First-principles data

We ran hybrid DFT (HSE06) on an ultrathin sheet of SnSeTe (in-plane εxx = εyy = +2%) and found that its calculated band gap is 0.5 eV.